Crystal  Space group  Functional  Result
Cu1 Sb1  P63/mmc, #194  DFT-r2SCAN  conventional cell volume 77.08 Å³; number of atoms in the cell 4
Nb6PdGa  Pm-3  revTPSS  conventional cell volume (Z = 1) 135.7 Å³; volume per atom 16.96 Å³
F2 K1 Na1  Fd-3m, #227  DFT-r2SCAN  conventional cell volume 976.6 Å³; number of formula units Z 16
Hf2 S1 Se2 Te3 Zr1  Cm, #8  r2SCAN+D3(BJ)  conventional cell volume 501.6 Å³; number of atoms in the cell 18
Ga3 In2 P4 Sb1  R3m, #160  PET-OMat-S (machine-learned potential)  conventional cell volume (hexagonal axes, 30 atoms) 746.0 Å³
KCa2InI6  R3  DFT (LDA)  conventional cell volume (hexagonal axes) 1190 Å³; number of atoms in the cell 30
Cu4 Ni2 Sc1  I4/mmm, #139  DFT-PBEsol  conventional cell volume 173.5 Å³; number of atoms in the cell 14
Co2 Fe1 Mn1  P4/mmm, #123  DFT-r2SCAN  conventional cell volume 46.16 Å³; number of atoms in the cell 4; volume per atom 11.54 Å³
Al3 Ca2  Fdd2, #43  DFT-r2SCAN  conventional cell volume 978.5 Å³; number of formula units Z 8; volume per atom 24.46 Å³
As2 Li4 Sr1  R-3m, #166  DFT-PBEsol  conventional cell volume (hexagonal axes) 394.1 Å³; number of formula units Z 3; volume per atom 18.77 Å³
Fe2 Hf3 Ru1  P4/mmm, #123  DFT-r2SCAN  conventional cell volume (Z = 1) 95.70 Å³
Ag2 Zn3  C2/m, #12  DFT-r2SCAN  conventional cell volume (10 atoms) 152.2 Å³
C1 Sn1 Ti3  Cmcm, #63  DFT-r2SCAN  conventional cell volume (20 atoms) 308.4 Å³
C1 Si1 Sn8  I-4, #82  PET-OMAD-S (machine-learned potential)  conventional cell volume (20 atoms) 567.4 Å³; volume per atom 28.37 Å³
C14H28MnN2O12S2  P-1, #2  r2SCAN+rVV10  conventional cell volume (59 atoms) 539.9 Å³
Cu1 Pd1 Sc2  P4/mmm, #123  DFT-PBEsol  conventional cell volume (Z = 1) 67.98 Å³